| formula | space group | system | theory | WF [eV] | experimental value |
|---|---|---|---|---|---|
| Zr₈Si(101) | #139 | outermost layer Zr₂Si, subsurface 3 Zr | r2SCAN meta-GGA | 3.6 | - |
| ZrCuGe2 | P4/nmm | (001) surface, ending in half a plane of Ge over Zr | r2SCAN meta-GGA | 4.9 | - |
| Al₂ZnCu₂(100) | #59 | 8.1 Å thick layer | optB86b-vdW | 4.7 | - |
| La4IrPtAu2 | P2/m | (001) surface, ending in 2 Au over 2 La | r2SCAN meta-GGA | 4.2 | - |
| InBaP(100) | #62 | outermost layer Ba, subsurface P | r2SCAN+rVV10 | 2.7 | - |
| Be₈OsV₃(112̄0) | #156 | - | r2SCAN meta-GGA | 4.8 | - |
| Ag₂Sr₃(011̄2) | #148 | outermost layer Ag, subsurface Sr | r2SCAN meta-GGA | 3.0 | - |
| Al₃Rh₂Ir(110) | #123 | 8.4 Å thick layer | HSE06 hybrid DFT | 4.9 | - |
| Hf2ZrN | Cmmm | (100) surface, ending in Hf2ZrN over Hf2ZrN | r2SCAN meta-GGA | 4.1 | - |
| TaB | Cmcm | (010) surface, ending in Ta over B | r2SCAN meta-GGA | 4.2 | TaB (Cmcm): work function 2.9 eV |
| Au₂Ba₂Ge(010) | #71 | - | r2SCAN meta-GGA | 3.1 | - |
| ThCr2Si2-type Co₂LaP₂(102) | - | - | r2SCAN meta-GGA | 4.0 | - |